crystal  space group  case  theory  remark  result
Mg2InIrO6  R3  -  r2SCAN and HSE06  signs depend on the cell's orientation  piezoelectric coefficient e11 -0.36 C m⁻²; piezoelectric coefficient e14 -0.02 C m⁻²; piezoelectric coefficient e15 0.23 C m⁻²; piezoelectric coefficient e22 0.17 C m⁻²; piezoelectric coefficient e31 -0.26 C m⁻²; piezoelectric coefficient e33 -0.15 C m⁻²
monoclinic NaRuP2O7  C2, No. 5  -  r2SCAN  -  mean-field transition temperature TMF 2.9 K; θCW 2.9 K
Cs3La2DyS6  C2/m  -  r2SCAN+rVV10  -  conduction-band effective mass 0.55 m₀
rhombohedral CdPtF6  R-3, No. 148  -  r2SCAN  -  maximum phonon frequency 638 cm-1; highest longitudinal-optic mode frequency at the Brillouin zone centre 636 cm-1; mean vibrational frequency 284 cm-1; Debye temperature from the mean phonon frequency 544 K; widest gap in the phonon density of states 213 cm-1; ZPE 52.8 meV/atom
Rh2FeSn  Fm-3m  -  r2SCAN  -  Rh 4d PDOS at EF (states/eV/Rh atom) 0.53; Fe 3d PDOS at EF (states/eV/Fe atom) 0.70; Sn 5s PDOS at EF (states/eV/Sn atom) 0.011; Sn 5p PDOS at EF (states/eV/Sn atom) 0.20
RbNiInBr6  P312  -  r2SCAN+U+rVV10  -  total magnetic moment per atom 0.22 μ_B/atom
BaCa2O3  Immm  on the lattice of BaSr2O3  HSE06+BSE  -  binding energy Eb of the lowest-energy direct exciton 0.592 eV; n at 589 nm including e–h interaction 1.988
rhombohedral Y8Ge3PSe3  R-3m, No. 166  -  r2SCAN+rVV10  -  unscreened intraband plasma energy 2.15 eV; lowest plasmon energy ħω_pl 15.57 eV; solar absorptance αs (opaque) 62 %; daylight transmittance of a 10 nm film 43 %; spectral extent of optical hyperbolicity 0.00 eV; average interband ε₂ between 800 and 2500 nm 14
hexagonal Ba3PN  P6_3/mmc, No. 194  -  r2SCAN+rVV10  -  ΔHf -0.98 eV/atom
tetragonal Fr2KNiF6  I4/mmm, No. 139  neutral interstitial nickel, 30-atom host supercell  PBEsol  -  largest host-atom relaxation distance 0.484 Å
rhombohedral Pd2ZnIn4  R-3m, No. 166  -  r2SCAN  metallic, and in good metals electrons carry most of the heat  bulk/shear modulus ratio 4.35; longitudinal elastic wave velocity (vl) 3.43 km s⁻¹; transverse wave speed cT 1.44 km s⁻¹; mean sound velocity vm 1.63 km s⁻¹; ΘD 175 K; minimum lattice thermal conductivity 0.46 W/m-K
orthorhombic AgZn3  Pmm2, No. 25  -  r2SCAN  -  spectral position of the reflectivity minimum 690 nm; reflectance at the dip 61 %
amorphous 77Ta2O5-23ZrO2 (mol%)  -  -  r2SCAN+rVV10  a learned potential made the glass  mass per unit volume 7.26 g/cm^3
orthorhombic Mn2Ni5Si  Pbam, No. 55  -  r2SCAN  -  total magnetic moment per atom 1.26 μ_B/atom
trigonal Sr3HfTi2O9  P-3m1, No. 164  -  r2SCAN  -  average ħω_LO 79 meV
BaB2S6  Cmce  at 300 K  r2SCAN  -  median mean free path of heat-carrying phonons 13 nm; median velocity of the phonons responsible for heat conduction 1.9 km s⁻¹; τ_median of heat-conducting phonons 4.9 ps
tetragonal Hf5TaRu4  P4/mmm, No. 123  -  r2SCAN  -  Hf 5d PDOS at EF (states/eV/Hf atom) 0.34; Ta 5d PDOS at EF (states/eV/Ta atom) 0.80; Ru 4d PDOS at EF (states/eV/Ru atom) 0.15
Fm-3m Na2Te(110) on Fm-3m SrO(100), fit 2  -  -  r2SCAN+rVV10 with HSE06 band edges  -  valence band offset ΔEv (positive if lower in SrO) 0.896 eV; conduction band offset ΔEc (positive if lower in SrO) -1.16 eV
MgGaTe3  P21/m  -  r2SCAN+rVV10  metallic, and in good metals electrons carry most of the heat  bulk/shear modulus ratio 2.13; longitudinal elastic wave velocity (vl) 3.05 km s⁻¹; transverse wave speed cT 1.64 km s⁻¹; mean sound velocity vm 1.83 km s⁻¹; ΘD 172 K; minimum lattice thermal conductivity 0.35 W/m-K
orthorhombic Sr3Si5  Cmcm, No. 63  -  r2SCAN  -  single-crystal elastic constant C11 89.5 GPa; single-crystal elastic constant C12 26.0 GPa; single-crystal elastic constant C13 23.5 GPa; single-crystal elastic constant C22 80.4 GPa; single-crystal elastic constant C23 23.4 GPa; single-crystal elastic constant C33 110 GPa
orthorhombic Zn2SiO5  Imm2, No. 44  calculated at 300 K  r2SCAN  -  upper cut-off frequency enclosing 50% of the integrated spectral thermal conductivity κ(ω) for 100 nm grains 61 cm-1; upper cut-off frequency enclosing 90% of the integrated spectral thermal conductivity κ(ω) for 100 nm grains 132 cm-1
orthorhombic TiTaO4  Cmm2, No. 35  -  r2SCAN+U shifted to the HSE06 gap  -  long-wavelength refractive index 2.32; optical permittivity ε_opt 5.38; index of refraction at 589 nm 2.09; optical anisotropy Δn in the long-wavelength limit 0.211; birefringence at a wavelength of 589 nm 0.607; direct absorption edge (α = 1 μm⁻¹) 1.81 eV
triclinic GaAl3O6  P-1, No. 2  interstitial oxygen, defect formation energy minimized over growth conditions  r2SCAN with HSE06 band edges  further charges may be stable  ΔEf(q = 0) with the Fermi energy at the VBM 3.38 eV; ΔEf(q = -1) with the Fermi energy at the VBM 6.43 eV; ΔEf(q = -2) with the Fermi energy at the VBM 9.94 eV
Co(SO4)F  P-1  -  r2SCAN+U  without LO-TO splitting  highest optical phonon frequency at Γ 1156 cm-1
hexagonal YScO3  P6_3cm, No. 185  magnesium dopant on an yttrium site, on the 4b lattice site, (x, y, z) = (1/3, 2/3, 0.04)  r2SCAN with HSE06 band edges  further charges may be stable  ZPL of the conduction-band-to-defect transition (initial charge state 0) 3.85 eV; structural relaxation energy after a defect of charge 0 captures an electron 1.29 eV; ⟨ħω⟩ (e⁻ capture, initial q = 0) 59 meV; lower bound to the Huang-Rhys S factor for electron capture at a centre in charge state 0 21.7; classical energy barrier to non-radiative electron capture by the defect in charge state 0 1.28 eV; vertical emission energy for radiative electron capture by the 0 state 2.57 eV
Pnma BaI2(001) on Fd-3m Ge(111)  -  -  r2SCAN+rVV10  -  work of separation 0.594 J/m2; shortest interatomic distance across the interface 2.83 Å; interfacial dipole -1.00 eV
monoclinic BaAuGeTe3  P2_1/m, No. 11  -  r2SCAN+rVV10  -  Ba 5d PDOS at EF (states/eV/Ba atom) 0.21; Au 5d PDOS at EF (states/eV/Au atom) 0.23; Ge 4s PDOS at EF (states/eV/Ge atom) 0.49; Ge 4p PDOS at EF (states/eV/Ge atom) 0.072; Te 5s PDOS at EF (states/eV/Te atom) 0.006; Te 5p PDOS at EF (states/eV/Te atom) 0.71
Bi2WO4(TeO3)2  C2/c  Sn on Bi's site, in the growth that favours it most  r2SCAN+rVV10 with HSE06 band edges  -  ΔEf(q = 0) with the Fermi energy at the VBM 1.93 eV; ΔEf(q = -1) with the Fermi energy at the VBM 3.88 eV
tetragonal HfZr2Ag  P4/mmm, No. 123  -  r2SCAN  -  DOS near EF (about ±0.2 eV) 0.788 states/eV per atom; average Fermi velocity 2.895 10⁵ m/s; direction-averaged Drude plasma frequency 3.133 eV; intraband plasma frequency ωp (E ∥ ab) 3.394 eV; ⟨ρλ⟩ (orientational average) 20.09 10⁻¹⁶ Ω m²; ab-plane ρ × λ 17.13 10⁻¹⁶ Ω m²
tetragonal AuAlSn  P4/nmm, No. 129  -  r2SCAN  -  minimum Au–Al interatomic distance 2.61 Å; minimum Au–Sn interatomic distance 2.92 Å
Dy2RuB6  Pbam  (100) surface, ending in B over B (out of DyB) and B  r2SCAN  -  WF 4.74 eV
ilmenite MgSnO3  -  lithium dopant on a magnesium site, defect formation energy minimized over growth conditions  r2SCAN with HSE06 band edges  -  ΔEf(q = +1) with the Fermi energy at the VBM 1.45 eV; ΔEf(q = 0) with the Fermi energy at the VBM 2.02 eV; ΔEf(q = -1) with the Fermi energy at the VBM 3.44 eV